Calculated properties

Crystal & Symmetry & Case & Method & Remark & Result & measured \\
\hline
Ir5NiCu4 & P3m1 & - & HSE06 & - & theoretical bandgap 0.0 eV & - \\
Br1 Ce3 S8 Si2 & C2/c & - & r²SCAN & - & convex hull distance ΔE_hull 0.0 meV atom⁻¹; energy of cohesion 5.05 eV per atom; density 4.01 g cm⁻³ & density 4.087 g/cm³ (monoclinic, single crystal, X-ray density) \\
Bi1 Cl6 Cs1 Na2 & R3 & - & r²SCAN+rVV10 & - & electric field gradient Vzz at Cs 6.34 ×10²¹ V/m²; asymmetry parameter η of the Cs EFG tensor 0.00; Cs quadrupolar coupling magnitude 0.526 MHz; maximum cesium nuclear quadrupole resonance (NQR) frequency 0.113 MHz; electric field gradient Vzz at Bi -5.58 ×10²¹ V/m²; asymmetry parameter η of the Bi EFG tensor 0.00 & - \\
Ge2 Mg3 Ru3 Si1 & P6̄2m & - & r²SCAN & - & interband ε2 averaged over 800–2500 nm 25 & - \\
litharge (PbO) & - & - & r²SCAN+rVV10 shifted to the HSE06 gap & - & theoretical onset energy in excess of the band gap Eg 1.38 eV; energy at which direct absorption first reaches 10 per micrometre 3.86 eV; absorption coefficient at 589 nm from direct transitions 0.00 per μm; ideal PCE at 0.5 μm absorber thickness (direct transitions only) 1.3 % & - \\
In1 N5 Ti1 Zr2 & Cmcm & - & r²SCAN & - & magnetic moment 0.0 μB per atom & - \\
Br6 Li1 Na2 Pu1 & R3 & - & r²SCAN+rVV10 & - & electron DOS mass mde 16 m0; conduction band effective density of states Nc at 300 K 1.7e+21 cm^-3; gap to the next-higher conduction band in the same spin channel 0.01 eV; absolute energy difference between the majority- and minority-spin conduction band edges 1.67 eV; valence-band density-of-states effective mass 23 m0; effective density of states in the valence band at 300 K 2.7e+21 cm^-3 & - \\
Ca2SnO4 & Pbam & Au substituting for Sn, 1 in 4 & HSE06 & - & ΔE_sub 6.2 eV & - \\
CdO & Fm-3m & - & revTPSS & - & formation enthalpy -1.1 eV per atom & formation enthalpy -254.6 kJ/mol (298 K) \\
Fe5 Se4 & I4/m & - & r²SCAN & - & maximum ρλ over the transport axes 65.7 ×10⁻¹⁶ Ω m² & - \\
AgAuSn8 & C222 & +2% biaxial strain in the (100) plane, other dimensions held & GGA-PBEsol & - & lowest Γ-point phonon frequency excluding acoustic modes (imaginary reported as negative) 25.37 cm-1 & - \\
Er2 Fe1 Si2 & C2/m & - & r²SCAN & 4f levels left out & theoretical bandgap 0.0 eV & - \\
Cd5Te4Se & P3m1 & - & r²SCAN+rVV10 & - & elastic stiffness C11 62.4 GPa; elastic stiffness C12 37.4 GPa; elastic stiffness C13 31.0 GPa; elastic stiffness C33 73.4 GPa; elastic stiffness C44 11.1 GPa; elastic stiffness C14 -0.4 GPa & - \\
Fe3 Ga1 Si2 & P6/mmm & neutral Ga-on-Si antisite, 36 atoms per supercell & PBEsol+DMFT & - & largest long-lived d-shell local moment in the paramagnetic state 1.095 μ_B; largest instantaneous d-electron local moment 1.947 μ_B & - \\
1T-MoS₂ & - & - & r²SCAN, for the best-conducting or the mean polarisation & above a zero of ε1 at 0.75 eV that is too damped to count & Epl of the lowest plasmon mode (best-conducting or average polarization) 7.92 eV & - \\
MgZnSeS & Pna21 & - & r²SCAN & - & mean Se–neighbor distance (4 nearest neighbors) 2.518 Å & - \\
GaGeSe & R-3m & - & HSE06 & - & theoretical direct gap Eg^dir 1.08 eV; density 4.71 g cm⁻³; decomposition energy ΔEd (compound minus competing phases) 8 meV atom⁻¹ & - \\
Dy2 Na3 Sb1 Te6 & C2/m & - & r²SCAN+rVV10 shifted to the HSE06 gap & 4f levels left out & theoretical onset energy in excess of the band gap Eg 0.12 eV; energy at which direct absorption first reaches 10 per micrometre 2.47 eV; absorption coefficient at 589 nm from direct transitions 0.00 per μm; ideal PCE at 0.5 μm absorber thickness (direct transitions only) 13.5 % & - \\
F6 Hg3 O2 Sn1 & P3̄m1 & Sn-119 Mossbauer data & r²SCAN+rVV10 & - & isomeric shift of Sn referred to CaSnO₃ or SnO₂ -0.25 mm/s; Sn Mössbauer ΔEQ -0.05 mm/s; electric field gradient Vzz at Sn 0.57 ×10²¹ V/m²; asymmetry parameter η of the Sn EFG tensor 0.00 & - \\
Ga1 Na2 Pa1 S5 & Cmc2₁ & - & r²SCAN+rVV10 & - & theoretical direct gap Eg^dir 1.35 eV; theoretical band gap including spin-orbit coupling 1.14 eV & - \\
Hf4 O1 & Cmce & - & r²SCAN & - & unscreened plasma frequency 3.15 eV; root-mean-square Fermi velocity 4.00 ×10⁵ m/s; resistivity–mean free path product (ρλ) 20.4 ×10⁻¹⁶ Ω m²; lowest Drude plasma frequency 2.39 eV; max. plasma freq. 4.00 eV; resistivity × MFP along the best axis 12.9 ×10⁻¹⁶ Ω m² & - \\
a-Ta₁₇.₉Ge₉.₆Al₃.₄O₆₉.₁ & - & - & r²SCAN+rVV10 & a learned potential made the glass & glass-limit thermal conductivity at 300 K from Cahill's formula 0.80 W/mK; Cahill minimum lattice thermal conductivity κ_min at high temperature 0.87 W/mK; vL 4.19 km s⁻¹; transverse sound velocity 2.37 km s⁻¹ & - \\
Au1 Cu1 Y1 & P6̄m2 & - & r²SCAN & - & C_abs/V of a small sphere in water (400–700 nm) 30 μm²/μm³; C_abs/V of a small sphere in water (700–1350 nm) 3.9 μm²/μm³ & - \\
Cu1 Ni4 Pd3 & R3̄m & - & r²SCAN & - & density 10.15 g cm⁻³; average nearest-neighbor distance 2.599 Å; lattice parameter a 5.256 Å; cell length c 12.66 Å; mean Pd–neighbor distance (12 nearest neighbors) 2.614 Å; mean Cu–neighbor distance (12 nearest neighbors) 2.614 Å & - \\